Calculated properties

Formula & Symmetry & Functional & Result \\
\hline
AlRbPH & P6₃mc & AM05 & unit cell volume (8 atoms) 174.2 Å³ \\
SnMgCu₂Se₄ & I-4 & r2SCAN meta-GGA & unit cell volume 383.5 Å³; number of atoms in the cell 16; volume per atom 23.97 Å³ \\
ScLaSrO₄ & Cmcm & r2SCAN meta-GGA & unit cell volume (28 atoms) 422.8 Å³ \\
WAlN2 & P3m1 & MACE-MPA-0 (machine-learned potential) & unit cell volume (Z = 1) 44.56 Å³; volume per atom 11.14 Å³ \\
ThAu₂Tl₂Te₄ & C2/m & r²SCAN+rVV10 & unit cell volume 546.1 Å³; number of atoms in the cell 18 \\
Zn₄Pd₅Ca₂ & Fmmm & r2SCAN meta-GGA & unit cell volume (44 atoms) 818.4 Å³ \\
HfO₂ & C2/m & optB88-vdW & unit cell volume (Z = 8) 352.8 Å³; volume per atom 14.70 Å³ \\
Li₂KAs & Pmmn & r2SCAN meta-GGA & unit cell volume (Z = 2) 186.1 Å³ \\
HgSr₂ & P4/mmm & r2SCAN meta-GGA & unit cell volume (6 atoms) 234.3 Å³ \\
Ag₂CaBaSi₂ & Pmm2 & GGA-PBEsol & unit cell volume 147.5 Å³; number of formula units Z 1 \\
Sn₂InCo & Aea2 & r2SCAN meta-GGA & unit cell volume (Z = 8) 673.6 Å³ \\
SiO2 & C2 & PET-OMat-S (machine-learned potential) & unit cell volume (Z = 8) 420.1 Å³; volume per atom 17.50 Å³ \\